DFT results

compound & symmetry & functional & result \\
\hline
rubidium gold hydride (Rb$_{2}$AuH$_{5}$) & I4mm & HSE06 & unit-cell volume 323.9 Å³; number of atoms in the cell 16 \\
Ta-W-Mo compound TaW$_{2}$Mo$_{2}$ & R$\bar{3}$m & r²SCAN & unit-cell volume (hexagonal axes, Z = 3) 241.9 Å³ \\
SrSnSe2 & Cm & HSE06 & unit cell volume 238.9 Å³; number of atoms in the cell 8 \\
α-zirconium & - & r²SCAN & unit cell volume 47.01 Å³; number of atoms in the cell 2 \\
WMoSe4 & Pm & optB88-vdW & volume of the conventional unit cell 259.3 Å³; number of atoms in the cell 12 \\
CdVAsO$_{6}$ & P$\bar{1}$ & LDA & cell volume 203.2 Å³; number of atoms in the cell 18; volume per atom 11.29 Å³ \\
MoAs (molybdenum monoarsenide) & I4$_{1}$md & SevenNet-0 (machine-learned potential) & unit cell volume (8 atoms) 131.4 Å³ \\
KMn$_{2}$Cu$_{2}$AsSe$_{2}$ & P4mm & r²SCAN & unit cell volume (Z = 1) 165.3 Å³; volume per atom 20.66 Å³ \\